Computed values

Ba3PtAu2 (Cmmm)
functional: r²SCAN
worst-axis resistivity scaling figure of merit ρ0 × λ: 19.9 ×10⁻¹⁶ Ω m²

FeNiGaAl (Pmmm)
functional: r²SCAN
worst-axis resistivity scaling figure of merit ρ0 × λ: 41.4 ×10⁻¹⁶ Ω m²

PdCuSi (P4/nmm)
functional: r²SCAN
worst-axis resistivity scaling figure of merit ρ0 × λ: 11.2 ×10⁻¹⁶ Ω m²

CaMgNi (Pnma)
functional: r²SCAN
worst-axis resistivity scaling figure of merit ρ0 × λ: 19.2 ×10⁻¹⁶ Ω m²

La4BiPS2 (P2/m)
functional: r²SCAN+rVV10
worst-axis resistivity scaling figure of merit ρ0 × λ: 29.8 ×10⁻¹⁶ Ω m²

Ag4GaSn (Imma)
functional: r²SCAN
worst-axis resistivity scaling figure of merit ρ0 × λ: 21.7 ×10⁻¹⁶ Ω m²

BaYbCdSb2 (Cmc21)
functional: r²SCAN+rVV10
worst-axis resistivity scaling figure of merit ρ0 × λ: 634 ×10⁻¹⁶ Ω m²

Mg4Ru (I4/m)
functional: r²SCAN
worst-axis resistivity scaling figure of merit ρ0 × λ: 20.1 ×10⁻¹⁶ Ω m²

Ag4SbTe2 (C2)
functional: r²SCAN+rVV10
worst-axis resistivity scaling figure of merit ρ0 × λ: 75.7 ×10⁻¹⁶ Ω m²

Cs6Rb2Au2O (C2/m)
functional: r²SCAN
worst-axis resistivity scaling figure of merit ρ0 × λ: 109 ×10⁻¹⁶ Ω m²

Nb4In2CN (P-3m1)
functional: r²SCAN
worst-axis resistivity scaling figure of merit ρ0 × λ: 30.7 ×10⁻¹⁶ Ω m²

Ru6ZnAl5 (Immm)
functional: r²SCAN
worst-axis resistivity scaling figure of merit ρ0 × λ: 8.24 ×10⁻¹⁶ Ω m²

Pd8Zn2In (Immm)
functional: r²SCAN
worst-axis resistivity scaling figure of merit ρ0 × λ: 15.7 ×10⁻¹⁶ Ω m²

NiPdPtAu (P4mm)
functional: r²SCAN
worst-axis resistivity scaling figure of merit ρ0 × λ: 12.0 ×10⁻¹⁶ Ω m²
transport spin polarization: 41 %

Ba4SbP (P4/mmm)
functional: r²SCAN+rVV10
worst-axis resistivity scaling figure of merit ρ0 × λ: 41.4 ×10⁻¹⁶ Ω m²

Sr2Pt3GeSi4 (P-4m2)
functional: r²SCAN
worst-axis resistivity scaling figure of merit ρ0 × λ: 50.5 ×10⁻¹⁶ Ω m²